Crystal, Space group, Method, Result
thallium(I) triiodide, Pnma, r2SCAN, unit cell volume 669.0 Å³; number of atoms in the cell 16; volume per atom 41.81 Å³
RbLiO2, P63/mmc, SevenNet-0 (machine-learned potential), volume of the unit cell 113.0 Å³; number of formula units Z 2
LuLaTa2O8, P2, PBE, cell volume (12 atoms) 159.7 Å³
YNi4As, Cmmm, r2SCAN, cell volume (12 atoms) 164.4 Å³
TiSnTe6, C2/m, r²SCAN+rVV10, unit cell volume (Z = 4) 995.5 Å³
calcium zirconium oxide, Amm2, r2SCAN, volume of the conventional unit cell 141.9 Å³; number of atoms in the cell 10
BaCdBiF, P4/nmm, r2SCAN, unit-cell volume (8 atoms) 215.8 Å³
HfZnBi, I4/mmm, PET-MAD-S 1.6 (machine-learned potential), unit cell volume (Z = 4) 267.6 Å³